Calculated properties

When SrTb$_{2}$S$_{4}$ (No. 62) is calculated with r²SCAN, the electron DOS effective mass is 0.61 m_0, the conduction band effective density of states N$_{c}$ at room temperature is 1.2e+19 per cm³, the splitting between the lowest and second-lowest conduction bands is 0.26 eV, the m$_{h}$* is 0.99 m_0, the m$_{h}$* (DOS) is 1.4 m_0 and the hole effective density of states (Nv) at room temperature is 4.2e+19 per cm³.

When K$_{3}$DyAs$_{2}$S$_{8}$ (No. 15) is calculated with r2SCAN+rVV10, the electron DOS effective mass is 1.0 m_0, the conduction band effective density of states N$_{c}$ at room temperature is 2.6e+19 per cm³, the splitting between the lowest and second-lowest conduction bands is 0.29 eV, the m$_{h}$* is 1.3 m_0, the m$_{h}$* (DOS) is 1.5 m_0 and the hole effective density of states (Nv) at room temperature is 4.7e+19 per cm³.

When trigonal ScLi2RbSb2 (P-3m1, trigonal) is calculated with r2SCAN+rVV10, the electron DOS effective mass is 6.2 m_0, the conduction band effective density of states N$_{c}$ at room temperature is 3.9e+20 per cm³, the splitting between the lowest and second-lowest conduction bands is 0.00 eV, the m$_{h}$* is 0.44 m_0, the m$_{h}$* (DOS) is 1.8 m_0 and the hole effective density of states (Nv) at room temperature is 6.1e+19 per cm³.

When C$_{7}$H$_{5}$BrO$_{2}$ (No. 15) is calculated with r2SCAN+rVV10, the electron DOS effective mass is 13 m_0, the conduction band effective density of states N$_{c}$ at room temperature is 1.2e+21 per cm³, the splitting between the lowest and second-lowest conduction bands is 0.00 eV, the m$_{h}$* is 4.0 m_0, the m$_{h}$* (DOS) is 3.7 m_0 and the hole effective density of states (Nv) at room temperature is 1.8e+20 per cm³.

When RbCo2SbBr8 (R-3) is calculated with r2SCAN+U+rVV10, the electron DOS effective mass is 12 m_0, the conduction band effective density of states N$_{c}$ at room temperature is 1.1e+21 per cm³, the energy difference from the first conduction band to the next with the same spin is 0.17 eV, the m$_{h}$* is 6.8 m_0, the m$_{h}$* (DOS) is 11 m_0 and the hole effective density of states (Nv) at room temperature is 9.6e+20 per cm³.

When TlLa$_{2}$SbO$_{7}$ (No. 74) is calculated with r²SCAN, the electron DOS effective mass is 0.40 m_0, the conduction band effective density of states N$_{c}$ at room temperature is 6.3e+18 per cm³, the splitting between the lowest and second-lowest conduction bands is 1.95 eV, the m$_{h}$* is 1.2 m_0, the m$_{h}$* (DOS) is 1.4 m_0 and the hole effective density of states (Nv) at room temperature is 4.1e+19 per cm³.

When Rb$_{3}$TiF$_{8}$ (No. 63) is calculated with r²SCAN, the electron DOS effective mass is 23 m_0, the conduction band effective density of states N$_{c}$ at room temperature is 2.9e+21 per cm³, the energy difference from the first conduction band to the next with the same spin is 0.00 eV, the energy offset to the CBM of the other spin channel is 2.50 eV, the m$_{h}$* is 18 m_0 and the m$_{h}$* (DOS) is 9.8 m_0.

We ran r2SCAN+U on Li5MnOF5 (P-6m2) and found that its electron DOS effective mass is 1.1 m_0, its conduction band effective density of states N$_{c}$ at room temperature is 3e+19 per cm³, its energy difference from the first conduction band to the next with the same spin is 1.32 eV, its m$_{h}$* is 3.0 m_0, its m$_{h}$* (DOS) is 3.6 m_0 and its hole effective density of states (Nv) at room temperature is 1.7e+20 per cm³.

We ran r2SCAN+rVV10 on Tl$_{2}$NbBr$_{6}$ (No. 14) and found that its electron DOS effective mass is 1.1 m_0, its conduction band effective density of states N$_{c}$ at room temperature is 2.9e+19 per cm³, its energy difference from the first conduction band to the next with the same spin is 0.00 eV, its energy offset to the CBM of the other spin channel is 0.47 eV, its m$_{h}$* is 3.2 m_0 and its m$_{h}$* (DOS) is 2.7 m_0.

When CsCaNpBr$_{6}$ (No. 163) is calculated with r2SCAN+rVV10, the electron DOS effective mass is 16 m_0, the conduction band effective density of states N$_{c}$ at room temperature is 1.6e+21 per cm³, the energy difference from the first conduction band to the next with the same spin is 0.00 eV, the energy offset to the CBM of the other spin channel is 0.79 eV, the m$_{h}$* (DOS) is 11 m_0 and the hole effective density of states (Nv) at room temperature is 8.7e+20 per cm³.

When RbCu2(CN)3·H2O (P21/c) is calculated with r2SCAN+rVV10, the electron DOS effective mass is 1.8 m_0, the conduction band effective density of states N$_{c}$ at room temperature is 6.1e+19 per cm³, the splitting between the lowest and second-lowest conduction bands is 0.01 eV, the m$_{h}$* is 2.7 m_0, the m$_{h}$* (DOS) is 7.6 m_0 and the hole effective density of states (Nv) at room temperature is 5.2e+20 per cm³.

When Ba$_{3}$MgRhO$_{6}$ (No. 167) is calculated with r²SCAN, the electron DOS effective mass is 4.1 m_0, the conduction band effective density of states N$_{c}$ at room temperature is 2.1e+20 per cm³, the energy difference from the first conduction band to the next with the same spin is 0.00 eV, the energy offset to the CBM of the other spin channel is 2.40 eV, the m$_{h}$* is 3.2 m_0 and the m$_{h}$* (DOS) is 2.1 m_0.